DFT results

La2O4 in C2/m, Li interstitial by r²SCAN, against HSE06's band edges -> donor level below the CBM 3.31 eV, acceptor ionization energy ΔE_A from the valence band edge 1.97 eV, min(E_T − E_V, E_C − E_T) for the deepest defect level 1.97 eV
Zn5Te4Se in P3m1, In atom occupying a Zn lattice site by r²SCAN+rVV10, against HSE06's band edges -> donor level below the CBM 0.35 eV, min(E_T − E_V, E_C − E_T) for the deepest defect level 0.35 eV, defect-related photoluminescence (PL) peak energy 0.83 eV, classical carrier capture barrier ΔE_b 0.52 eV
MgYKSeS2 in R3m, P atom occupying a S lattice site by r²SCAN, against HSE06's band edges -> donor level below the CBM 2.86 eV, acceptor ionization energy ΔE_A from the valence band edge 1.19 eV, min(E_T − E_V, E_C − E_T) for the deepest defect level 1.19 eV
Hf3GeO8 in I-42m, Co interstitial by r²SCAN, against HSE06's band edges -> donor level below the CBM 1.78 eV, acceptor ionization energy ΔE_A from the valence band edge 4.65 eV, min(E_T − E_V, E_C − E_T) for the deepest defect level 3.09 eV
ZnBeGe2As4 in I-42m, Ga interstitial by a hydrogen-like model (on r²SCAN's band mass) (remark: a hydrogen-like estimate) -> donor level below the CBM 0.01 eV, min(E_T − E_V, E_C − E_T) for the deepest defect level 0.01 eV
beta-TiAl2O5 in Cmcm, Ge atom occupying a Ti lattice site by r²SCAN, against HSE06's band edges -> donor level below the CBM 4.09 eV, min(E_T − E_V, E_C − E_T) for the deepest defect level 0.66 eV